Computed values

[r2SCAN meta-GGA] NaHf2Te3 (P-6m2): net moment per formula unit = 0.00 μB
[DFT (PBEsol)] VIrBe4 (F-43m): net moment per formula unit = 0.00 μB